Q: What does revPBE give for trigonal TaNbP2 (P3m1)?
A: The conventional cell volume is 79.59 Å³, the number of formula units Z is 1 and the volume per atom is 19.90 Å³.

Task: estimate the DFT-PBEsol result for cubic perovskite MgTiO3.
Answer: conventional cell volume 54.96 Å³, number of atoms in the cell 5 and volume per atom 10.99 Å³